Within r2SCAN, Zn2Pt9Mn (space group P4/mmm, #123) is found to have a bulk modulus of 232 GPa.
Within r2SCAN, YLaTeO6 (space group P321, #150) is found to have a bulk modulus of 105 GPa.
Within PBEsol, W2V3 (space group I4/mmm, #139) is found to have a bulk modulus of 246 GPa.
LaCoRhPt3 (space group Imma) was studied in PBEsol (remark: not the ground state), where its bulk modulus equals 182 GPa.
InAl7Pd4 (space group P-43m, #215) was studied in r2SCAN, where its bulk modulus equals 117 GPa.
TiHfSc2P4 (space group P2/m, #10) was studied in r2SCAN, where its bulk modulus equals 122 GPa.
Within r2SCAN, GaPt4Ni4 (space group I4/mmm, #139) is found to have a bulk modulus of 227 GPa.
Within r²SCAN+U, GaPtFeO6 (space group P-31c, #163) is found to have a bulk modulus of 184 GPa.